## tetrataenite (FeNi), +1.5% uniaxial strain along [100]
WC results
remark: doubtful
average Fermi velocity: 4.360 10⁵ m/s